First-principles data

[PBEsol] tetragonal Ga6 N8 Sn1 Zn1 in P4̄2m (remark: doubtful: two programs disagree under PBEsol): mean electronic relative permittivity = 6.954, long-wavelength refractive index (mean over directions) = 2.637
[r²SCAN] cubic C1 Ge1 Sc3 in Pm3̄m: states at the Fermi level = 0.47 per eV per atom
[PBEsol] trigonal Cd1 Mg1 S1 Se1 in P3m1, at 3 GPa: lowest optical phonon at the zone centre (negative if imaginary) = 40.30 cm⁻¹, mean lattice thermal conductivity at 300 K = 5.808 W/(m K), lattice thermal conductivity across the c axis at 300 K = 6.038 W/(m K), lattice thermal conductivity along the c axis at 300 K = 5.347 W/(m K), mean lattice thermal conductivity at 300 K with a single isotope of each element = 5.931 W/(m K)
[TASK] scheelite SrWO4 in I41/a: computed band gap = 5.40 eV